Formula	Symmetry	System	Method	Remark	Result
Y6RhSb2	P-62m	-	r2SCAN+rVV10	-	saturation magnetic polarisation J_s 0.17 T; spin polarization of the density of states at the Fermi level 11 %
Y4AgBiS8	R3m, #160	at 300 K	r2SCAN+rVV10	-	third- to second-order force ratio F_3/F_2 in percent at classical thermal displacements 20; 4ph percentage of the scattering rate of heat-carrying modes 11; wave-like tunneling share of κ_L in percent 10
La2CuAlO6	R32	-	HSE	-	calculated direct gap E_g^dir 2.40 eV; ρ_calc 6.91 g/cc; E_hull (compound itself excluded from the hull) 53 meV per atom
InGa2PSb2(010)	Cm, #8	8.5 Å film	r²SCAN	-	surface ionization potential (IP) 4.92 eV
CsK3In2Cl6	C2/m, #12	-	r2SCAN+rVV10	-	energy offset between the first and second valence bands 0.01 eV
Sc(SeO3)(OH)	P-1, #2	-	r²SCAN	-	energy above the convex hull 0.0 meV per atom; crystal binding energy relative to isolated atoms 4.88 eV/atom; ρ_calc 3.55 g/cc
Sr2SeI2	P-3m1, #164	-	optB88-vdW	without LO-TO splitting	highest phonon wavenumber at q = 0 (without LO–TO splitting) 167 cm^-1
Ca3YZr2N6	-	(010) film, about 10 Å thick ({11-20} on the underlying hexagonal axes)	r²SCAN	-	density of states within about 0.2 eV of the Fermi energy 0.593 states/eV per atom